Simulation summary

| crystal | symmetry | system | method | result |
|---|---|---|---|---|
| inverse spinel zinc orthostannate | Imma, orthorhombic | N atom occupying an O lattice site, Wyckoff position 8i (0.23, 0.25, 0.0), at the chemical potential limit that most favours the defect | r²SCAN with HSE06 band edges | defect formation energy at the valence band maximum (q = 0) 2.79 eV; defect formation energy at the valence band maximum (q = -1) 4.34 eV |
| ScSbS3 | Pnma, orthorhombic | - | r²SCAN+rVV10 | calculated E_g (direct) 1.73 eV |